First-principles data

tetragonal Sc3Pd12Ga in P4/mmm, #123 was studied in r2SCAN, where its energy above hull equals 11 meV/atom, its cohesive energy equals 4.77 eV/atom, its states at Fermi level equals 0.66 per eV per atom, its unenhanced Sommerfeld coefficient equals 24.8 mJ/(mol K²) and its density equals 9.96 g/cm³.
Within r²SCAN+rVV10, monoclinic Na2ThPa2Te6 in C2/m, #12 is found to have an energy above hull of 62 meV/atom, a cohesive energy of 4.52 eV/atom, a states at Fermi level of 0.60 per eV per atom, an unenhanced Sommerfeld coefficient of 15.4 mJ/(mol K²), a density of 6.62 g/cm³ and a formation energy with spin-orbit coupling of -1.120 eV/atom.
tetragonal Ca11Bi10 in I4/mmm, #139 was studied in r²SCAN+rVV10, where its energy above hull equals 0.0 meV/atom, its cohesive energy equals 3.35 eV/atom, its states at Fermi level equals 0.26 per eV per atom, its unenhanced Sommerfeld coefficient equals 12.8 mJ/(mol K²), its density equals 6.37 g/cm³ and its formation energy with spin-orbit coupling equals -0.963 eV/atom.
Within r2SCAN, tetragonal Mg3CoPt12 in P4/mmm, #123 is found to have an energy above hull of 0.0 meV/atom, a cohesive energy of 5.38 eV/atom, a states at Fermi level of 0.79 per eV per atom, an unenhanced Sommerfeld coefficient of 29.8 mJ/(mol K²), a density of 17.14 g/cm³ and a formation energy with spin-orbit coupling of -0.477 eV/atom.
Within r2SCAN, YRhIr in Imma is found to have an energy above hull of 0.0 meV/atom, a cohesive energy of 6.39 eV/atom, a states at Fermi level of 0.49 per eV per atom, an unenhanced Sommerfeld coefficient of 3.48 mJ/(mol K²), a density of 12.01 g/cm³ and a formation energy with spin-orbit coupling of -0.835 eV/atom.
tetragonal La5Co2Ga in I4/mcm, #140 was studied in r2SCAN, where its energy above hull equals 75 meV/atom, its cohesive energy equals 4.15 eV/atom, its states at Fermi level equals 0.73 per eV per atom, its unenhanced Sommerfeld coefficient equals 13.76 mJ/(mol K²) and its density equals 6.84 g/cm³.
hexagonal Sr2Ni12P7 in P-6, #174 was studied in r2SCAN, where its energy above hull equals 94 meV/atom, its cohesive energy equals 4.61 eV/atom, its states at Fermi level equals 0.70 per eV per atom, its unenhanced Sommerfeld coefficient equals 34.6 mJ/(mol K²) and its density equals 6.81 g/cm³.
orthorhombic Ti2Pd2Au in Cmcm, #63 was studied in r2SCAN, where its energy above hull equals 24 meV/atom, its cohesive energy equals 4.78 eV/atom, its states at Fermi level equals 0.70 per eV per atom, its unenhanced Sommerfeld coefficient equals 8.30 mJ/(mol K²), its density equals 10.56 g/cm³ and its formation energy with spin-orbit coupling equals -0.594 eV/atom.
Within r2SCAN, trigonal TaMo3Fe8 in P3m1, #156 is found to have an energy above hull of 119 meV/atom, a cohesive energy of 5.11 eV/atom, a states at Fermi level of 0.58 per eV per atom, an unenhanced Sommerfeld coefficient of 16.4 mJ/(mol K²), a density of 9.61 g/cm³ and a formation energy with spin-orbit coupling of 0.071 eV/atom.
HfNb3C4 in Cmmm was studied in r2SCAN, where its energy above hull equals 3 meV/atom, its cohesive energy equals 7.77 eV/atom, its states at Fermi level equals 0.35 per eV per atom, its unenhanced Sommerfeld coefficient equals 6.56 mJ/(mol K²), its density equals 9.10 g/cm³ and its formation energy with spin-orbit coupling equals -0.758 eV/atom.
tetragonal Fe2Ni9Sb in P4/mmm, #123 was studied in r2SCAN, where its energy above hull equals 27 meV/atom, its cohesive energy equals 4.58 eV/atom, its states at Fermi level equals 0.55 per eV per atom, its unenhanced Sommerfeld coefficient equals 15.5 mJ/(mol K²), its density equals 9.20 g/cm³ and its formation energy with spin-orbit coupling equals -0.102 eV/atom.
Within r2SCAN, rhombohedral Mg4RhPt2 in R-3m, #166 is found to have an energy above hull of 53 meV/atom, a cohesive energy of 4.06 eV/atom, a states at Fermi level of 0.28 per eV per atom, an unenhanced Sommerfeld coefficient of 4.62 mJ/(mol K²), a density of 8.16 g/cm³ and a formation energy with spin-orbit coupling of -0.658 eV/atom.
orthorhombic Ir3Zn2Si in Cmmm, #65 was studied in r2SCAN, where its energy above hull equals 0.0 meV/atom, its cohesive energy equals 5.29 eV/atom, its states at Fermi level equals 0.17 per eV per atom, its unenhanced Sommerfeld coefficient equals 2.40 mJ/(mol K²), its density equals 15.38 g/cm³ and its formation energy with spin-orbit coupling equals -0.431 eV/atom.
Within r2SCAN, orthorhombic LaCe2Pd4Ge2Si2 in Immm, #71 is found to have an energy above hull of 4 meV/atom, a cohesive energy of 5.10 eV/atom, a states at Fermi level of 0.68 per eV per atom, an unenhanced Sommerfeld coefficient of 17.7 mJ/(mol K²) and a density of 7.71 g/cm³.
Ba4Pd3Cu in Pmm2 was studied in r2SCAN, where its energy above hull equals 19 meV/atom, its cohesive energy equals 3.49 eV/atom, its states at Fermi level equals 0.44 per eV per atom, its unenhanced Sommerfeld coefficient equals 8.40 mJ/(mol K²) and its density equals 6.21 g/cm³.
Within r2SCAN, tetragonal SrRu2P2 in I4/mmm, #139 is found to have an energy above hull of 0.0 meV/atom, a cohesive energy of 5.28 eV/atom, a states at Fermi level of 0.31 per eV per atom, an unenhanced Sommerfeld coefficient of 3.65 mJ/(mol K²) and a density of 6.35 g/cm³.